In0.6875Ga0.3125As/In0.5Al0.5As0.6875P0.3125 on InP(001); HSE06 with spin–orbit coupling; electron barrier from the first layer into the second: 0.763 eV; hole barrier from the first layer into the second: 0.390 eV; theoretical first layer's gap: 0.477 eV; theoretical second layer's gap: 1.630 eV
Cd0.9375Zn0.0625Se–Zn0.1875Cd0.5Mg0.3125Se heterointerface grown on Zn0.125Cd0.875Se(001); HSE06 with spin–orbit coupling; electron barrier from the first layer into the second: 0.416 eV; hole barrier from the first layer into the second: 0.212 eV; theoretical first layer's gap: 1.41 eV; theoretical second layer's gap: 2.04 eV
InSb0.3125As0.6875–Ga0.1875Al0.8125Sb heterointerface grown on InSb0.3125As0.6875(001); HSE06 with spin–orbit coupling; electron barrier from the first layer into the second: 1.287 eV; theoretical second layer's gap: 1.315 eV
Al0.5625In0.4375Sb–Ga0.5625In0.4375Sb heterointerface grown on Ga0.5625In0.4375Sb(001); HSE06 with spin–orbit coupling; electron barrier from the first layer into the second: -0.656 eV; hole barrier from the first layer into the second: -0.241 eV; theoretical first layer's gap: 1.133 eV; theoretical second layer's gap: 0.236 eV
Sn0.09375Si0.90625–Ge0.1875Si0.8125 heterointerface grown on Si0.5Ge0.5(001); HSE06 with spin–orbit coupling; electron barrier from the first layer into the second: -0.048 eV; hole barrier from the first layer into the second: 0.058 eV; theoretical first layer's gap: 0.839 eV; theoretical second layer's gap: 0.849 eV
In0.9375Al0.0625As0.75Sb0.25/AlAs0.25Sb0.75 on GaSb(001); HSE06 with spin–orbit coupling; electron barrier from the first layer into the second: 1.073 eV; hole barrier from the first layer into the second: 0.132 eV; theoretical first layer's gap: 0.175 eV; theoretical second layer's gap: 1.380 eV
Al0.75Ga0.25P/AlP on AlP(001); HSE06 with spin–orbit coupling; electron barrier from the first layer into the second: -0.135 eV; hole barrier from the first layer into the second: 0.154 eV; theoretical first layer's gap: 2.231 eV; theoretical second layer's gap: 2.250 eV
Ga0.1875Al0.8125As–GaAs heterointerface grown on GaAs(001); HSE06 with spin–orbit coupling; electron barrier from the first layer into the second: -0.188 eV; hole barrier from the first layer into the second: -0.475 eV; theoretical first layer's gap: 1.967 eV; theoretical second layer's gap: 1.304 eV
GaSb0.4375As0.5625–Al0.6875In0.3125As heterointerface grown on AlAs0.75Sb0.25(001); HSE06 with spin–orbit coupling; electron barrier from the first layer into the second: 0.307 eV; hole barrier from the first layer into the second: 0.784 eV; theoretical first layer's gap: 0.796 eV; theoretical second layer's gap: 1.89 eV
Al0.75Ga0.25As0.9375P0.0625–AlAs heterointerface grown on GaAs(110); HSE06 with spin–orbit coupling; electron barrier from the first layer into the second: -0.120 eV; hole barrier from the first layer into the second: 0.114 eV; theoretical first layer's gap: 1.97 eV; theoretical second layer's gap: 1.97 eV
KNbO3/La0.5Y0.5InO3 on La0.5Y0.5InO3(001); a dielectric-dependent hybrid with spin–orbit coupling (remark: this method failed a lab check: barrier for electrons); electron barrier from the first layer into the second: 1.783 eV
β-Al1.25Ga0.75O3/β-Al0.75Ga1.25O3 on β-Al0.75Ga1.25O3(010); a dielectric-dependent hybrid with spin–orbit coupling; electron barrier from the first layer into the second: -0.543 eV; theoretical first layer's gap: 6.595 eV; theoretical second layer's gap: 5.973 eV